According to DFT (LDA), TiCuAl (F-43m) has a volume of 15 Å³/atom.
According to r2SCAN, of the electrons alone, at long wavelengths, PbGe2S4 (Ama2, no. 40) has a birefringence of 0.227 and a refractive index of 2.814.
At the DFT-r2SCAN level, Li2CaBi intermetallic (Fm-3m, no. 225) (remark: the magnetic order is undecided) shows a largest atomic moment of 0.22 μB, a magnetisation of 0.12 T, a size of the spin polarisation at Fermi level of 70 % and a lead of parallel spins over the best other order of 11 meV per magnetic atom.
According to DFT-PBE, YTaO3(TeO3) (P21/m, no. 11) has a net moment of 0.0 μB/atom.
According to BEEF-vdW, Eu2TeF2 (I4/mmm, no. 139) has an energy of formation of -3.0 eV/atom.
According to DFT-PBEsol, SnSi3O8 (P2/m, no. 10) (biaxial ε∥ = -1.6%, (001) plane) has a computed smallest direct gap of 3.157 eV.
According to DFT-r2SCAN, AuAlSe2 (gold aluminum selenide) (Ibam, no. 72) has an energy of formation of -0.7 eV/atom.
At the DFT-PBEsol level, BN (P63/mmc, no. 194) shows a lowest optical phonon at the zone centre (negative if imaginary) of -730.1 cm⁻¹.
According to optB88-vdW, LuPt3 (Pm-3m) (on the lattice of ScPt3) has a density of states within about 0.2 eV of the Fermi level of 0.675 states/eV per atom and a mean Fermi velocity of 4.029 10⁵ m/s.
According to r2SCAN+rVV10, Ta2NbBr2Cl5 (C2/m, no. 12) has a net moment of 0.0 μB/atom.
At the r2SCAN+rVV10 level, Li2ZnCl4 (lithium zinc chloride) (Pmn21, no. 31) shows a largest coupling of a longitudinal thickness vibration of 7.1 %, a largest longitudinal piezoelectric strain coefficient of 14.9 pC/N, a largest longitudinal piezoelectric stress coefficient of 0.31 C/m², a largest transverse coefficient e31,f of a clamped film of 0.26 C/m², a largest longitudinal piezoelectric voltage coefficient of 309.9 mV m/N and a largest harvesting figure e31,f²/ε of 1.5 GPa.
At the DFT-PBEsol level, rock-salt HfN (Fm-3m) (+2% uniaxial strain along [001]) (remark: without LO-TO splitting) shows a top optical phonon of 510 cm-1.
According to DFT-r2SCAN, Cs5MnO4 (cesium manganese oxide) (P-1, no. 2) has a computed least direct gap of 1.41 eV.
According to r2SCAN+rVV10, TlLaSe3 (thallium lanthanum selenide) (P21/m, no. 11) has an energy of formation of -1.3 eV/atom.
According to r2SCAN+rVV10, Zn4TeCl6 (F-43m, no. 216) has a volume of 32 Å³/atom.
At the r2SCAN+U, with Eu²⁺ and U = 5 eV level, EuCuScS3 (Cmcm) shows a position of the lowest empty 4f level by r2SCAN+U of 9.4 eV and a position of the highest filled 4f level by r2SCAN+U of -0.6 eV.